Computed values

| crystal | symmetry | system | method | remark | result |
|---|---|---|---|---|---|
| LiLu2O2(BO3) | Pbam | (201) surface | r²SCAN | - | surface energy 0.90 J/m² |
| KLaTiO4 | No. 129 | - | r²SCAN | - | bulk modulus 103 GPa |
| C12H12Br4O2 | C2/c | - | r2SCAN + spin-orbit coupling | - | valence spin splitting 0.00 meV; valence spin splitting coefficient α 0.00 eV Å; conduction spin splitting 0.00 meV; conduction spin splitting coefficient α 0.00 eV Å |
| Ba2PdGa3Al4 | No. 115 | - | r²SCAN | - | quadrupole coupling size (Pd) 19.3 MHz; highest NQR line (Pd) 5.78 MHz |
| SrHg2Br6 | No. 12 | - | r2SCAN+rVV10 | - | mean electron effective mass 0.30 electron masses |
| ordered In0.6Al0.4P0.4As0.6 | No. 160 | - | GGA-PBEsol | - | lowest optical phonon at the zone centre (negative if imaginary) 34.62 cm⁻¹ |
| InGa2As3 | No. 9 | C_As center, site 4a at 0.36 0.41 0.11, in the growth that favours it most | r2SCAN+rVV10 with HSE06 band edges | - | formation energy with Fermi level in mid gap 1.81 eV |
| alpha-potassium erbium double tungstate | - | (021) facet, top layer O (out of 3 O), then O, K, 2 O (out of 3 O) and W2O, from the bulk band edges | r²SCAN | 4f levels left out | surface electron affinity 3.57 eV |